DFT results

AlGa₂Y₃ [Pnma] | DFT (r2SCAN) | distance to the convex hull: 55 meV atom⁻¹ | atomization energy per atom: 4.22 eV/atom | electronic density of states at the Fermi level N(EF): 0.55 per eV per atom | band-structure Sommerfeld coefficient γ_band: 7.80 mJ/(mol K²) | theoretical density: 4.94 g cm⁻³
FeSi [Pm-3m], at 9 GPa | PET-OMAD-S (machine-learned potential) | mean linear expansion coefficient α at 300 K: 8.365 10⁻⁶/K | Grüneisen γ(300 K): 2.055 | molar heat capacity at constant pressure and 300 K: 41.84 J/(mol K) | entropy at 298.15 K: 36.54 J/(mol K) [lab value: FeSi (P213) at ambient pressure: linear thermal expansion coefficient 13 10⁻⁶/K (298 K), heat capacity 11.4 cal/(mol K) (298 K), standard entropy 11 cal/(mol K) (298 K)]
Al₄Nb₂Nd [I4/mmm] | PBEsol+DMFT | coefficient of the T-linear term in the electronic heat capacity: 14.581 mJ/(mol K²)
a-Si₀.₆₃Al₀.₁₇Ca₀.₁Ge₀.₁O₁.₈₁₅ | r2SCAN+rVV10 (remark: a learned potential made the glass) | vibrational entropy at 300 K: 1.84 k_B per atom | E_ZPE: 96.5 meV atom⁻¹